First-principles data

When TaNaN2 (space group R-3m, No. 166) is calculated with DFT (r2SCAN), the crystal density is 8.10 g/cm³ and the E_coh per atom is 5.77 eV/atom.